Calculated properties

hexagonal Ca₂PdAuP₂ (P6̄m2) / rVV10 / unit cell volume: 126.1 Å³ / number of formula units Z: 1 / volume per atom: 21.02 Å³
YAgS2 (P212121) / PET-OMat-S (machine-learned potential) / volume of the conventional unit cell: 356.9 Å³ / number of formula units Z: 4